Simulation summary

Crystal & Symmetry & Method & Result \\
\hline
orthorhombic Fr2MnS2 & Ibam & r²SCAN+rVV10 & volume of the unit cell 668.2 Å³; number of atoms in the cell 20 \\
TiRh3 & Pm-3m & GGA-PBE & volume of the unit cell (Z = 1) 57.17 Å³ \\
Sc3InN4 & Cmmm & PET-MAD-S 1.6 (machine-learned potential) & volume of the unit cell 186.5 Å³; number of formula units Z 2 \\
trigonal TiSiC2 & P3m1 & GGA-PBE & volume of the unit cell 94.52 Å³; number of formula units Z 2 \\
orthorhombic aluminum(III) oxide (Al2O3) & Pbcn & HSE06 & volume of the unit cell 165.4 Å³; number of atoms in the cell 20; volume per atom 8.270 Å³ \\
trigonal TiNbMo & P3m1 & GGA-PBEsol & volume of the unit cell (Z = 1) 48.62 Å³ \\
monoclinic In2Al3SbAs4 & C2 & r²SCAN+rVV10 & volume of the unit cell 516.4 Å³; number of atoms in the cell 20 \\
orthorhombic La3NbO7 & Cmcm & GGA-PBEsol & volume of the unit cell (Z = 4) 642.4 Å³ \\